Computed values

r2SCAN+rVV10 predicts that Nb(110) in contact with SrF<sub>2</sub>(110) (remark: this method failed a lab check: a work of adhesion's change between two substrates) has an interface separation energy of 0.72 J/m^2, a work of adhesion (capped at twice the metal surface energy) of 0.72 J/m^2 and a wetting angle of 135 °.

r2SCAN+rVV10 gives R-3m GeSb2Te4(0001) on I41/a CaZnF4(001) a work of separation per unit area of 0.26 J/m^2, a closest atomic contact across the interface of 3.15 angstrom and a potential step due to the interface dipole of -0.06 eV.

r2SCAN+rVV10 predicts that Ca<sub>2</sub>PI(0001) covered by AuSn(0001) (remark: this method failed a lab check: work of separation) has a work of separation per unit area of 0.741 J/m^2.

r2SCAN+rVV10 gives tetragonal PbTiO<sub>3</sub>(100) covered by Nb<sub>6</sub>C<sub>5</sub>(021) (remark: this method failed a lab check: work of separation) a work of separation per unit area of 2.11 J/m^2.